Simulation summary

Calculations on a neutral S-on-Ag antisite defect in AgMnTiS4 (Imma) (28-atom simulation cell) with DFT-PBEsol yield a D(E) averaged from about 0.4 eV below to about 0.4 eV above EF of 0.438 states/eV per atom, a spin polarization near the Fermi level of 7.91 %, a total magnetization of the cell of 0.584 μ_B and a maximum atom-resolved spin moment of 2.945 μ_B.